Simulation summary

Compound  Symmetry  Functional  Remark  Result
cubic Zn3CdTe4  P-43m  DFT (PBEsol)  -  cell volume V 235.5 Å³; number of formula units Z 1
BAlP2  P3m1  DFT (PBEsol)  -  cell volume V (4 atoms) 63.14 Å³
rhombohedral CdCo3O4  R-3m  LDA+U  -  cell volume V (hexagonal axes) 232.2 Å³; number of formula units Z 3
InB5N4P2  Amm2  GFN1-xTB (tight binding)  -  cell volume V (24 atoms) 325.5 Å³
orthorhombic TiWO5  Amm2  DFT (LDA)  -  cell volume V (14 atoms) 176.2 Å³
trigonal Cs3Y6Sb2AsTe6  P-31m  r²SCAN+rVV10  -  cell volume V (Z = 1) 626.6 Å³; volume per atom 34.81 Å³
hexagonal TaW4C5  P-6m2  MACE-MPA-0 (machine-learned potential)  -  cell volume V (Z = 1) 104.8 Å³; volume per atom 10.48 Å³
tetragonal FeAl2Ge  P42/mnm  DFT (r2SCAN)  -  cell volume V 248.2 Å³; number of formula units Z 4
orthorhombic Fe2CoNi3  Cmmm  MEAM (force field)  -  cell volume V 136.3 Å³; number of formula units Z 2
tetragonal Ge5C  I-4m2  SevenNet-0 (machine-learned potential)  doubtful: it relaxed to a cell whose proportions differ from the given one's by over 8%  cell volume V 225.2 Å³; number of formula units Z 2; volume per atom 18.77 Å³
AcMgPTe  P21/c  DFT (r2SCAN)  -  cell volume V (16 atoms) 470.2 Å³
cubic Sc4CoPd3Bi4  P-43m  r²SCAN+rVV10  -  cell volume V 259.8 Å³; number of formula units Z 1
hexagonal Hf3RhFe2Al3  P-62m  DFT (r2SCAN)  -  cell volume V (Z = 1) 141.8 Å³; volume per atom 15.75 Å³
beta-iron monoboride  Pnma  PET-OMat-S (machine-learned potential)  -  cell volume V (Z = 4) 63.76 Å³
tetragonal zirconium silicon telluride  P4/nmm  PET-MAD-S 1.6 (machine-learned potential)  doubtful: it relaxed to a cell whose proportions differ from the given one's by over 8%  cell volume V (Z = 2) 139.5 Å³; volume per atom 23.26 Å³
chalcopyrite LiInSe2  I-42d  DFT (PBEsol)  -  cell volume V (Z = 4) 419.3 Å³
α-Ga2O3  R-3c  r²SCAN+D3(BJ)  -  cell volume V (hexagonal axes) 292.6 Å³; number of atoms in the cell 30; volume per atom 9.753 Å³
monoclinic thallium(III) selenide  C2/c  DFT (r2SCAN)  -  cell volume V 576.7 Å³; number of atoms in the cell 20
Mo5SiB2  I4/mcm  DFT (r2SCAN)  -  cell volume V (Z = 4) 402.2 Å³
orthorhombic BaZnSnS4  Fdd2  r²SCAN+rVV10  -  cell volume V (224 atoms) 5936 Å³; volume per atom 26.50 Å³
NbPt3  Pm-3m  PET-OMat-S (machine-learned potential)  -  cell volume V (4 atoms) 64.04 Å³
tetragonal ZrTi2AlSi  I4/mmm  DFT (r2SCAN)  -  cell volume V 342.2 Å³; number of formula units Z 4
Mg2CoN2  Cmme  r²SCAN+rVV10  -  cell volume V (Z = 4) 223.8 Å³; volume per atom 11.19 Å³
cubic nickel diarsenide  -  DFT (r2SCAN)  -  cell volume V 190.1 Å³; number of formula units Z 4